Computed values

Within DFT-r2SCAN, CuAlGeSe4 (space group I-4, #82) is found to have a frequency of the strongest IR mode of 360 1/cm, an intensity of the strongest IR band of 504 km/mol, an IR intensity summed over all modes of 1505 km/mol and a highest polar LO phonon frequency of 374 1/cm.
Within r2SCAN+rVV10, recoil-free γ-ray resonance absorption by antimony-121 in Ba3Pd2Sb4 (space group C2/m, #12) is found to have a mean IS (vs. InSb) of 0.05 mm/s.
Sc10In3Te3 (space group P-62m, #189) was studied in DFT-r2SCAN, where its plasma frequency equals 1.46 eV, its r.m.s. Fermi speed equals 2.02 ×10⁵ m/s, its λ × ρ_0 equals 51.1 ×10⁻¹⁶ Ω m², its lowest plasma frequency ω_p equals 1.25 eV, its largest principal value of ω_p equals 1.80 eV and its resistivity–mean free path product along the best axis equals 34.6 ×10⁻¹⁶ Ω m².
Zr7O11N2 (space group P1, #1) was studied in DFT-r2SCAN, where its pressure coefficient of the band gap dE_g/dP equals 4.1 meV/GPa, its calculated dE_g/d ln V equals -0.84 eV, its calculated direct-gap volume deformation potential a_V equals -0.93 eV and its hydrostatic bulk modulus equals 205 GPa.
Within r2SCAN+rVV10, BaSrRh2Si2 (space group P4mm, #99) is found to have a ħω_p (intraband, unscreened) of 2.80 eV, a lowest principal unscreened plasma frequency of 2.63 eV, a lowest plasmon frequency of 10.99 eV, a solar absorptance at zero transmittance of 52 %, a T_vis of a 10 nm film of 43 % and a width of the photon-energy range with hyperbolic dispersion of 0.00 eV.
Within DFT-PBEsol, D019 Ni3In (-1.6% uniaxial strain along [1-100]) is found to have a net magnetic moment μ of 0.12 Bohr magnetons per atom.
Mn2CrGa (space group P4/mmm, #123) was studied in DFT-r2SCAN, where its 4p orbital population per Ga atom (occupied states) equals 2.9 and its Ga 4p-band center vs. E_F (occupied states) equals -3.49 eV.
Within r2SCAN+U, LiMnVF6 (space group P321, #150) is found to have a magnitude of C_Q(V) of 11.1 MHz and a highest V NQR frequency of 2.31 MHz.
Within DFT-HSE06, BaSrGe (space group Pnma, #62) is found to have a calculated E_g of 0.34 eV.
Within r2SCAN+U, Y3Cu2CmO8 (space group P4mm, #99) is found to have a Cm 5f orbital occupancy per atom of 7.1, an ε_5f − E_VBM (Cm, occupied states) of -1.09 eV, a 2p orbital population per O atom (occupied states) of 5.0 and a band center ε_2p − E_VBM of occupied O states of -3.07 eV.
Within DFT-HSE06, NaBiCl4 (space group C2/c, #15) is found to have a calculated direct band gap of 4.82 eV, a calculated band gap with SOC of 3.72 eV and a calculated E_g^dir (with SOC) of 3.75 eV.
NaGeB6 (space group Imma) was studied in DFT-r2SCAN, where its density equals 3.44 g/cm^3, its energy above the convex hull of competing phases equals 106 meV atom⁻¹ and its cohesion energy equals 5.26 eV/atom.
Within DFT-r2SCAN, a (001)-oriented YNiGe3 surface (space group Cmmm, #65) (outermost layer half a layer of YGe, subsurface NiGe2) is found to have a Δz of surface Y (positive away from the slab center) of -0.24 Å and a Δz of surface Ge (positive away from the slab center) of 0.11 Å.
Within DFT-r2SCAN, ordered Hf0.5Zr0.5Si2 (space group Amm2, #38) is found to have a plasma frequency of 3.81 eV, a r.m.s. Fermi speed of 6.62 ×10⁵ m/s, a λ × ρ_0 of 23.8 ×10⁻¹⁶ Ω m², a lowest plasma frequency ω_p of 2.64 eV, a largest principal value of ω_p of 4.48 eV and a resistivity–mean free path product along the best axis of 17.8 ×10⁻¹⁶ Ω m².
Within r2SCAN+U shifted to the HSE06 gap, cubic CsFeO2 is found to have a refractive index n (λ → ∞) of 1.87, an optical permittivity ε_opt of 3.49, a refractive index at 589 nm of 1.92, an Abbe value of 24, a threshold energy for direct absorption of 1 per micrometer of 5.07 eV and a calculated onset energy in excess of the band gap E_g of 0.09 eV.
CaNiCoF6 (space group P4_2nm, #102) was studied in r2SCAN+U, where its mean Ca on-site force constant equals 175 N/m, its mean Ni on-site force constant equals 217 N/m, its mean Co on-site force constant equals 193 N/m and its mean F on-site force constant equals 108 N/m.